Calculated properties

| formula | space group | theory | result |
|---|---|---|---|
| tetragonal Sc2RuBi | #123 | DFT-r2SCAN | ε″ (interband, 0.5 eV) 55; ε″ (interband, 0.75 eV) 36; ε″ (interband, 1 eV) 31; ε″ (interband, 1.25 eV) 27; ε″ (interband, 1.5 eV) 26; ε″ (interband, 2 eV) 19 |
| hexagonal NbCoIr | #194 | DFT-r2SCAN | ε″ (interband, 0.5 eV) 37; ε″ (interband, 0.75 eV) 33; ε″ (interband, 1 eV) 28; ε″ (interband, 1.25 eV) 36; ε″ (interband, 1.5 eV) 31; ε″ (interband, 2 eV) 34 |
| orthorhombic Sr3Pd2Zn3 | #63 | DFT-r2SCAN | ε″ (interband, 0.5 eV) 80; ε″ (interband, 0.75 eV) 53; ε″ (interband, 1 eV) 36; ε″ (interband, 1.25 eV) 26; ε″ (interband, 1.5 eV) 17; ε″ (interband, 2 eV) 13 |
| LaY3B24 | Pmmm | DFT-r2SCAN | ε″ (interband, 3 eV) 6.7; ε″ (interband, 5 eV) 8.4 |
| hexagonal BaPt3Ga2 | #191 | DFT-r2SCAN | ε″ (interband, 3 eV) 5.6; ε″ (interband, 5 eV) 6.2 |
| CoZn4 | I4/mmm | DFT-r2SCAN | ε″ (interband, 0.5 eV) 68; ε″ (interband, 0.75 eV) 50; ε″ (interband, 1 eV) 39; ε″ (interband, 1.25 eV) 41; ε″ (interband, 1.5 eV) 33; ε″ (interband, 2 eV) 23 |
| BaAu4Ga2Al | R-3m | DFT-r2SCAN | ε″ (interband, 3 eV) 12; ε″ (interband, 5 eV) 3.4 |
| monoclinic LaMg11Ag | #12 | DFT-r2SCAN | ε″ (interband, 3 eV) 8.5; ε″ (interband, 5 eV) 1.5 |
| tetragonal Sr2AgZn | #123 | DFT-r2SCAN | ε″ (interband, 3 eV) 6.2; ε″ (interband, 5 eV) 4.1 |
| tetragonal BaSr4Zn | #123 | DFT-r2SCAN | ε″ (interband, 0.5 eV) 41; ε″ (interband, 0.75 eV) 32; ε″ (interband, 1 eV) 23; ε″ (interband, 1.25 eV) 19; ε″ (interband, 1.5 eV) 14; ε″ (interband, 2 eV) 7.4 |
| SrNiCuIn | R3m | DFT-r2SCAN | ε″ (interband, 3 eV) 5.9; ε″ (interband, 5 eV) 3.6 |
| tetragonal Y2NiAuC | #123 | DFT-r2SCAN | ε″ (interband, 0.5 eV) 36; ε″ (interband, 0.75 eV) 25; ε″ (interband, 1 eV) 20; ε″ (interband, 1.25 eV) 16; ε″ (interband, 1.5 eV) 15; ε″ (interband, 2 eV) 12 |
| tetragonal Sc3MgPd12 | #123 | DFT-r2SCAN | ε″ (interband, 0.5 eV) 48; ε″ (interband, 0.75 eV) 19; ε″ (interband, 1 eV) 10; ε″ (interband, 1.25 eV) 11; ε″ (interband, 1.5 eV) 14; ε″ (interband, 2 eV) 22 |
| V2AsN | P63/mmc | DFT-r2SCAN | ε″ (interband, 3 eV) 14; ε″ (interband, 5 eV) 9.3 |
| tetragonal Sc3Au5 | #123 | DFT-r2SCAN | ε″ (interband, 3 eV) 11; ε″ (interband, 5 eV) 11 |
| Zr12ZnIn3 | P4/mmm | DFT-r2SCAN | ε″ (interband, 0.5 eV) 64; ε″ (interband, 0.75 eV) 67; ε″ (interband, 1 eV) 50; ε″ (interband, 1.25 eV) 42; ε″ (interband, 1.5 eV) 30; ε″ (interband, 2 eV) 22 |